Simulation summary

1. monoclinic Co1 Sc4 Sn1 (C2/c, #15): DFT-r2SCAN conventional cell volume 526.3 Å³, number of formula units Z 4, volume per atom 21.93 Å³